Calculated properties

| crystal | symmetry | theory | result |
|---|---|---|---|
| Mg4SeTe3 | No. 156 | SevenNet-l3i5 (machine-learned potential) | volume of the unit cell 259.9 Å³; number of formula units Z 1 |
| Cd6Zn4S6Te3Se | No. 1 | PET-OMAD-S (machine-learned potential) | conventional cell volume (20 atoms) 502.3 Å³ |
| WRh3 | No. 221 | r2SCAN+rVV10 | unit cell volume 55.94 Å³; number of atoms in the cell 4 |
| MgCo6Si6 | P6/mmm | MACE-MPA-0 (machine-learned potential) | cell volume V 155.3 Å³; number of atoms in the cell 13; volume per atom 11.94 Å³ |
| Co3RuGeSi3 | R3 | PBEsol | conventional cell volume (hexagonal axes) 277.1 Å³; number of atoms in the cell 24; volume per atom 11.55 Å³ |
| CuCrO3 | No. 204 | r2SCAN+U | unit-cell volume 372.8 Å³; number of atoms in the cell 40 |
| LiYbTe2 | No. 166 | HSEsol | unit cell volume (hexagonal axes, 12 atoms) 321.1 Å³; volume per atom 26.76 Å³ |
| Zr3In2Al | P4/mmm | r²SCAN | cell volume V 126.3 Å³; number of atoms in the cell 6 |
| CaGa | No. 63 | r²SCAN | cell volume 205.7 Å³; number of atoms in the cell 8 |
| sphalerite (zinc monosulfide) | - | PET-OMat-S+D3(BJ) (machine-learned potential) | unit cell volume 155.7 Å³; number of formula units Z 4; volume per atom 19.46 Å³ |
| Mg2HgCdTe4 | No. 121 | r2SCAN+rVV10 | unit cell volume 546.6 Å³; number of formula units Z 2 |
| Ca4CuNi | No. 31 | PET-OMat-S (machine-learned potential) | unit-cell volume (12 atoms) 350.9 Å³; volume per atom 29.25 Å³ |